DFT results

## orthorhombic AlPt3Zn2 [No. 65]
r2SCAN results
energy above the hull (EAH): 4 meV/atom
cohesive energy: 4.72 eV atom⁻¹
DOS at the Fermi level: 0.19 per eV per atom
bare electronic specific heat coefficient γ: 2.70 mJ/(mol K²)
density: 14.48 g/cm3
ΔEf with SOC: -0.764 eV atom⁻¹

## rhombohedral RuS6Zr3 [No. 148]
r2SCAN results
energy above the hull (EAH): 67 meV/atom
cohesive energy: 5.66 eV atom⁻¹
DOS at the Fermi level: 0.44 per eV per atom
bare electronic specific heat coefficient γ: 10.4 mJ/(mol K²)
density: 4.84 g/cm3

## monoclinic GaPd6Pt3 [No. 11]
r2SCAN results
energy above the hull (EAH): 14 meV/atom
cohesive energy: 4.66 eV atom⁻¹
DOS at the Fermi level: 1.10 per eV per atom
bare electronic specific heat coefficient γ: 26.0 mJ/(mol K²)
density: 14.43 g/cm3
ΔEf with SOC: -0.213 eV atom⁻¹

## hexagonal AuMgZr [No. 189]
r2SCAN results
energy above the hull (EAH): 34 meV/atom
cohesive energy: 4.08 eV atom⁻¹
DOS at the Fermi level: 0.87 per eV per atom
bare electronic specific heat coefficient γ: 6.15 mJ/(mol K²)
density: 8.72 g/cm3
ΔEf with SOC: -0.518 eV atom⁻¹

## tetragonal GaPd9Sn2 [No. 107]
r2SCAN results
energy above the hull (EAH): 25 meV/atom
cohesive energy: 4.33 eV atom⁻¹
DOS at the Fermi level: 0.38 per eV per atom
bare electronic specific heat coefficient γ: 10.7 mJ/(mol K²)
density: 11.24 g/cm3
ΔEf with SOC: -0.473 eV atom⁻¹

## monoclinic BRh6Sb2 [No. 12]
r2SCAN results
energy above the hull (EAH): 0.0 meV/atom
cohesive energy: 5.23 eV atom⁻¹
DOS at the Fermi level: 0.70 per eV per atom
bare electronic specific heat coefficient γ: 14.85 mJ/(mol K²)
density: 11.09 g/cm3
ΔEf with SOC: -0.348 eV atom⁻¹

## low-temperature Al11Mn4
r2SCAN results
energy above the hull (EAH): 9 meV/atom
cohesive energy: 3.72 eV atom⁻¹
DOS at the Fermi level: 0.30 per eV per atom
bare electronic specific heat coefficient γ: 10.6 mJ/(mol K²)
density: 4.02 g/cm3

## Sr2Pt4As3 [I-4m2]
r2SCAN results
energy above the hull (EAH): 24 meV/atom
cohesive energy: 4.79 eV atom⁻¹
DOS at the Fermi level: 0.54 per eV per atom
bare electronic specific heat coefficient γ: 11.34 mJ/(mol K²)
density: 10.53 g/cm3
ΔEf with SOC: -0.870 eV atom⁻¹

## orthorhombic MoTi [No. 65]
r2SCAN results
energy above the hull (EAH): 44 meV/atom
cohesive energy: 5.23 eV atom⁻¹
DOS at the Fermi level: 1.09 per eV per atom
bare electronic specific heat coefficient γ: 5.12 mJ/(mol K²)
density: 7.47 g/cm3

## tetragonal AlBaPt2Sc [No. 119]
r2SCAN results
energy above the hull (EAH): 80 meV/atom
cohesive energy: 5.22 eV atom⁻¹
DOS at the Fermi level: 0.69 per eV per atom
bare electronic specific heat coefficient γ: 8.10 mJ/(mol K²)
density: 8.83 g/cm3
ΔEf with SOC: -0.997 eV atom⁻¹

## rhombohedral SSc2Zr [No. 160]
r2SCAN results
energy above the hull (EAH): 82 meV/atom
cohesive energy: 5.16 eV atom⁻¹
DOS at the Fermi level: 0.79 per eV per atom
bare electronic specific heat coefficient γ: 7.44 mJ/(mol K²)
density: 4.16 g/cm3

## NaVS2F2 [P21/m]
r2SCAN results
energy above the hull (EAH): 231 meV/atom
cohesive energy: 4.12 eV atom⁻¹
DOS at the Fermi level: 0.30 per eV per atom
bare electronic specific heat coefficient γ: 4.20 mJ/(mol K²)
density: 2.86 g/cm3

## tetragonal Ni4Pd3Pt [No. 139]
r2SCAN results
energy above the hull (EAH): 47 meV/atom
cohesive energy: 4.58 eV atom⁻¹
DOS at the Fermi level: 1.22 per eV per atom
bare electronic specific heat coefficient γ: 23.04 mJ/(mol K²)
density: 12 g/cm3
ΔEf with SOC: -0.006 eV atom⁻¹

## VRh4Zn2In [P4/mmm]
r2SCAN results
energy above the hull (EAH): 17 meV/atom
cohesive energy: 4.48 eV atom⁻¹
DOS at the Fermi level: 0.32 per eV per atom
bare electronic specific heat coefficient γ: 6.00 mJ/(mol K²)
density: 10.41 g/cm3

## ZrMnGe2 [P4/nmm]
r2SCAN results
energy above the hull (EAH): 5 meV/atom
cohesive energy: 4.71 eV atom⁻¹
DOS at the Fermi level: 0.36 per eV per atom
bare electronic specific heat coefficient γ: 3.36 mJ/(mol K²)
density: 7.02 g/cm3

## Ba2ZnIn [Fm-3m]
r2SCAN results
energy above the hull (EAH): 55 meV/atom
cohesive energy: 2.33 eV atom⁻¹
DOS at the Fermi level: 0.81 per eV per atom
bare electronic specific heat coefficient γ: 7.68 mJ/(mol K²)
density: 5.15 g/cm3

## Sr3Rh4Bi4 [I-43m]
r²SCAN+rVV10 results
energy above the hull (EAH): 99 meV/atom
cohesive energy: 4.07 eV atom⁻¹
DOS at the Fermi level: 0.42 per eV per atom
bare electronic specific heat coefficient γ: 10.9 mJ/(mol K²)
density: 8.86 g/cm3
ΔEf with SOC: -0.463 eV atom⁻¹

## monoclinic Cu3Mg2Y2 [No. 12]
r2SCAN results
energy above the hull (EAH): 95 meV/atom
cohesive energy: 3.45 eV atom⁻¹
DOS at the Fermi level: 0.50 per eV per atom
bare electronic specific heat coefficient γ: 8.26 mJ/(mol K²)
density: 4.88 g/cm3

## orthorhombic MoNbTa [No. 42]
r2SCAN results
energy above the hull (EAH): 67 meV/atom
cohesive energy: 6.74 eV atom⁻¹
DOS at the Fermi level: 0.86 per eV per atom
bare electronic specific heat coefficient γ: 6.06 mJ/(mol K²)
density: 11.94 g/cm3
ΔEf with SOC: -0.070 eV atom⁻¹

## Sr2Ni4GeP3 [P4mm]
r2SCAN results
energy above the hull (EAH): 32 meV/atom
cohesive energy: 4.40 eV atom⁻¹
DOS at the Fermi level: 0.60 per eV per atom
bare electronic specific heat coefficient γ: 14.1 mJ/(mol K²)
density: 5.65 g/cm3

## cubic BrCu6LuO8 [No. 225]
r2SCAN results
energy above the hull (EAH): 0.0 meV/atom
cohesive energy: 4.50 eV atom⁻¹
DOS at the Fermi level: 0.12 per eV per atom
bare electronic specific heat coefficient γ: 4.6 mJ/(mol K²)
density: 6.60 g/cm3

## trigonal AsBaCd2Sb [No. 156]
r²SCAN+rVV10 results
energy above the hull (EAH): 16 meV/atom
cohesive energy: 2.87 eV atom⁻¹
DOS at the Fermi level: 0.004 per eV per atom
bare electronic specific heat coefficient γ: 0.05 mJ/(mol K²)
density: 6.26 g/cm3
ΔEf with SOC: -0.727 eV atom⁻¹

## monoclinic LiO4Os [No. 13]
r2SCAN results
energy above the hull (EAH): 15 meV/atom
cohesive energy: 4.88 eV atom⁻¹
DOS at the Fermi level: 0.31 per eV per atom
bare electronic specific heat coefficient γ: 4.32 mJ/(mol K²)
density: 6.66 g/cm3
ΔEf with SOC: -1.370 eV atom⁻¹

## tetragonal AsCo2Sc5 [No. 140]
r2SCAN results
energy above the hull (EAH): 64 meV/atom
cohesive energy: 4.56 eV atom⁻¹
DOS at the Fermi level: 0.82 per eV per atom
bare electronic specific heat coefficient γ: 15.44 mJ/(mol K²)
density: 4.62 g/cm3

## rhombohedral SSe2Ti2 [No. 166]
r²SCAN+rVV10 results
energy above the hull (EAH): 73 meV/atom
cohesive energy: 5.07 eV atom⁻¹
DOS at the Fermi level: 0.40 per eV per atom
bare electronic specific heat coefficient γ: 4.65 mJ/(mol K²)
density: 4.96 g/cm3

## tetragonal BaGaPt2Sn [No. 129]
r2SCAN results
energy above the hull (EAH): 55 meV/atom
cohesive energy: 4.74 eV atom⁻¹
DOS at the Fermi level: 0.65 per eV per atom
bare electronic specific heat coefficient γ: 7.60 mJ/(mol K²)
density: 10.41 g/cm3
ΔEf with SOC: -0.809 eV atom⁻¹

## tetragonal FeNiPt2 [No. 139]
r2SCAN results
energy above the hull (EAH): 17 meV/atom
cohesive energy: 5.46 eV atom⁻¹
DOS at the Fermi level: 0.85 per eV per atom
bare electronic specific heat coefficient γ: 8.04 mJ/(mol K²)
density: 15.5 g/cm3
ΔEf with SOC: -0.275 eV atom⁻¹
measured: FeNiPt2 (ferronickelplatinum, P4/mmm): density 15.39 g/cm³

## TaNi9Sb2 [P4/mmm]
r2SCAN results
energy above the hull (EAH): 30 meV/atom
cohesive energy: 4.75 eV atom⁻¹
DOS at the Fermi level: 0.46 per eV per atom
bare electronic specific heat coefficient γ: 13.0 mJ/(mol K²)
density: 10.61 g/cm3
ΔEf with SOC: -0.168 eV atom⁻¹

## tetragonal CuPdSi2Sr [No. 119]
r2SCAN results
energy above the hull (EAH): 16 meV/atom
cohesive energy: 4.39 eV atom⁻¹
DOS at the Fermi level: 0.42 per eV per atom
bare electronic specific heat coefficient γ: 4.90 mJ/(mol K²)
density: 5.82 g/cm3

## tetragonal Co14FeGe [No. 123]
r2SCAN results
energy above the hull (EAH): 67 meV/atom
cohesive energy: 4.65 eV atom⁻¹
DOS at the Fermi level: 0.67 per eV per atom
bare electronic specific heat coefficient γ: 25.3 mJ/(mol K²)
density: 8.95 g/cm3

## Y4SnBiSe2 [P2/m]
r²SCAN+rVV10 results
energy above the hull (EAH): 36 meV/atom
cohesive energy: 5.13 eV atom⁻¹
DOS at the Fermi level: 0.26 per eV per atom
bare electronic specific heat coefficient γ: 4.88 mJ/(mol K²)
density: 6.42 g/cm3
ΔEf with SOC: -1.527 eV atom⁻¹

## monoclinic Se16Ti45 [No. 12]
r2SCAN results
energy above the hull (EAH): 0.0 meV/atom
cohesive energy: 4.86 eV atom⁻¹
DOS at the Fermi level: 0.71 per eV per atom
bare electronic specific heat coefficient γ: 102.5 mJ/(mol K²)
density: 5.65 g/cm3